Task: estimate the HSE06 hybrid DFT result for Cu4TiS4 (I-42m).
Answer: mean atomic volume 17.7 Å³ per atom

Q: What does HSE06 hybrid DFT give for a complex of beryllium replacing gallium and the hydrogen interstitial in GaSb (remark: shallow levels aren't counted)?
A: The stable charge state for all Fermi levels in the gap is 0 e.

Task: estimate the r2SCAN meta-GGA result for monoclinic Ba3Ca2Au4 (C2/m).
Answer: elastic stiffness constant C11 25.0 GPa, elastic stiffness constant C12 20.9 GPa, elastic stiffness constant C13 17.1 GPa, elastic stiffness constant C22 42.2 GPa, elastic stiffness constant C23 25.7 GPa and elastic stiffness constant C33 44.9 GPa

Q: What does HSE06 hybrid DFT give for CrCu2ZnN (P4/mmm) (-4.5% biaxial strain in the (001) plane, other dimensions held)?
A: The magnetic moment is 0.62 μB per atom.

Q: What does r2SCAN meta-GGA give for tetragonal CuMg30AlO32 (P4/mmm) (calculated at 600 K)?
A: The median mean free path Λ of thermal energy carriers is 41 nm, the median group velocity vg of the heat carriers is 5.9 km s⁻¹ and the median phonon scattering time for heat-carrying modes is 6.8 ps.

Task: estimate the vdW-DF2 result for rhombohedral Cu2SnBr6 (R-3).
Answer: enthalpy of formation -0.75 eV per atom

Q: What does DFT (PBEsol) give for tetragonal NdTaSbO (P4/nmm)?
A: The spin polarization near the Fermi level is 86.05 % and the maximum local spin moment is 2.842 μ_B.

Task: estimate the r2SCAN+rVV10 result for trigonal La3Sb2S (P-3m1).
Answer: mean atomic volume 31.4 Å³ per atom

Task: estimate the r2SCAN meta-GGA result for monoclinic Mn4RhS8 (C2/m) (calculated at 600 K).
Answer: size of cubic forces relative to harmonic forces in per cent for classical thermal motion 25, Γ_4ph as a percentage of Γ_total for heat-carrying phonons 8 and Wigner coherence term as a percentage of total κL 11

Q: What does r2SCAN meta-GGA give for the (11-23) surface plane of rhombohedral Zr2FeCo3 (R-3m)?
A: The work function Φ is 4.07 eV.

Task: estimate the r2SCAN+rVV10 result for rhombohedral BS.
Answer: zz component of the B electric-field-gradient tensor in its principal axis system -1.93 ×10²¹ V/m², ηQ(B) 0.00, modulus of the boron nuclear quadrupole coupling e²Qq/h 1.89 MHz, highest-frequency B NQR line 0.947 MHz, zz component of the S electric-field-gradient tensor in its principal axis system -11.6 ×10²¹ V/m² and ηQ(S) 0.00

Task: estimate the DFT (PBEsol) result for cubic SrWF6 (Fm-3m) (initialized in the I4/m phase) (remark: doubtful: the average over energy may be far from the value at the Fermi level itself, and can even change the other way).
Answer: electronic DOS in a window of about ±0.2 eV centered on the Fermi energy 1.905 states/eV per atom

Task: estimate the r2SCAN meta-GGA result for monoclinic BaIr2SnSb (P21/m).
Answer: ε2^inter(3 eV) 7.8 and ε2^inter(5 eV) 6.9

Q: What does r2SCAN meta-GGA give for MgRu2O6 (P-31m)?
A: The hull distance is 50 meV per atom, the cohesive energy is 4.96 eV per atom and the D_calc is 5.44 g cm⁻³.

Task: estimate the HSE06 hybrid DFT result for hexagonal CeNiAs (P63/mmc).
Answer: magnetic moment 0.34 μB per atom

Q: What does r2SCAN meta-GGA give for hexagonal LiTaW3Te2S6 (P63/mmc) (face: (0 0 1))?
A: The mean surface energy of the equilibrium morphology is 0.38 J/m2, the flatness of the Wulff construction is 5.79, the equilibrium crystal shape (ECS) elongation is 1 and the formation energy ΔEf for a 5 nm crystallite is -0.779 eV per atom.

Task: estimate the r2SCAN meta-GGA result for orthorhombic CsTc2F11 (Ibam).
Answer: T_MFA 83 K, paramagnetic Curie temperature θp -70 K, magnon energy bandwidth 12 meV and largest spin-wave velocity 4.3 km s⁻¹

Task: estimate the r2SCAN meta-GGA result for the (11-20) surface of Ti2P (P-62m) (ending in 2 Ti over 3 P).
Answer: work function Φ 3.23 eV

Q: What does r2SCAN+rVV10 give for orthorhombic Np2OF8 (Immm)?
A: The nearest-neighbour Np–F distance is 1.98 angstrom and the nearest-neighbour Np–O distance is 2.03 angstrom.

Q: What does HSE06 hybrid DFT give for antisite gallium on the nitrogen sublattice in monoclinic ScGa3N4 (Cm) (site at 0.31 0 0.3, multiplicity 2, Wyckoff letter a) (remark: further charges may be stable)?
A: The (+4/+3) defect level above the top of the valence band is 1.47 eV, the (+4/+3) defect level below the bottom of the conduction band is 1.92 eV, the (+3/+2) defect level above the top of the valence band is 1.50 eV, the (+3/+2) defect level below the bottom of the conduction band is 1.89 eV, the (+2/+1) defect level above the top of the valence band is 1.80 eV and the (+2/+1) defect level below the bottom of the conduction band is 1.59 eV.

Q: What does DFT (PBEsol) give for Cd5ZnS5Se (P3m1)?
A: The frequency of the lowest Γ-point optical mode (negative values denote imaginary frequencies) is 25.67 cm⁻¹.

Task: estimate the r2SCAN+rVV10 result for orthorhombic Cs7SbH2Br2 (Imm2).
Answer: average volume of cesium atoms by Bader partitioning 44.0 Å3, average volume of antimony atoms by Bader partitioning 87.5 Å3, average volume of hydrogen atoms by Bader partitioning 22.0 Å3 and average volume of bromine atoms by Bader partitioning 45.3 Å3

Q: What does DFT (PBEsol) give for trigonal Sn2Ge5Si (P3m1) (uniaxial strain ε = -3% along [0001])?
A: The frequency of the lowest Γ-point optical mode (negative values denote imaginary frequencies) is 36.79 cm⁻¹.

Q: What does r2SCAN meta-GGA give for hexagonal NbMoIr6 (P-6m2)?
A: The modulus of rigidity is 203 GPa, the modulus of elasticity is 510 GPa, the Poisson coefficient is 0.26, the D_calc is 19.1 g cm⁻³, the bulk modulus B is 351 GPa and the universal elastic anisotropy (AU) is 0.06.